Task: estimate the DFT (r2SCAN) result for Nb2Zn17 in R-3m.
Answer: unit cell volume (hexagonal axes) 813.4 Å³ and number of formula units Z 3

Task: estimate the DFT-PBE result for BaMgIn in Pnma.
Answer: unit cell volume 406.0 Å³ and number of formula units Z 4

Task: estimate the r2SCAN+U result for K7Mo3O13 in P-1.
Answer: unit cell volume (46 atoms) 869.4 Å³

Task: estimate the MACE-MPA-0+D3(BJ) (machine-learned potential) result for Ge2ZrTiO8 in Cmm2.
Answer: unit cell volume 254.8 Å³ and number of atoms in the cell 24

Task: estimate the rVV10 result for LuAu2 in I4/mmm.
Answer: unit cell volume (Z = 2) 124.6 Å³

Q: What does r2SCAN+rVV10 give for PbFCl-type NdOCl?
A: The unit cell volume (Z = 2) is 110.0 Å³.

Task: estimate the r2SCAN+rVV10 result for Hf2Se3S3 in Pm.
Answer: unit cell volume 174.2 Å³ and number of formula units Z 1

Q: What does r2SCAN+D3(BJ) give for trigonal Te in P3221?
A: The unit cell volume (3 atoms) is 101.9 Å³.

Q: What does DFT (r2SCAN) give for CuHf3N3Se2 in R-3m?
A: The unit cell volume (hexagonal axes) is 810.0 Å³ and the number of formula units Z is 6.

Task: estimate the r2SCAN+rVV10 result for KAgMg2Cl6 in C2/c.
Answer: unit cell volume (40 atoms) 1113 Å³ and volume per atom 27.83 Å³

Task: estimate the DFT (r2SCAN) result for Nd(HCO2)3 in R3m.
Answer: unit cell volume (hexagonal axes) 396.2 Å³, number of atoms in the cell 39 and volume per atom 10.16 Å³

Task: estimate the r2SCANh result for In2TeSe2 in I41md.
Answer: unit cell volume (Z = 4) 704.0 Å³

Q: What does HSEsol give for Sr3Fe2O4Cl2 in I4/mmm?
A: The unit cell volume (22 atoms) is 343.3 Å³.

Q: What does DFT (LDA) give for La2Pt3Zn3 in Amm2?
A: The unit cell volume (Z = 2) is 305.6 Å³ and the volume per atom is 19.10 Å³.

Q: What does DFT-PBEsol give for Cd2SnSiAs4 in Fmm2?
A: The unit cell volume is 827.6 Å³ and the number of atoms in the cell is 32.

Task: estimate the vdW-DF-cx result for KLuIrO4 in I4mm.
Answer: unit cell volume (Z = 2) 180.4 Å³ and volume per atom 12.89 Å³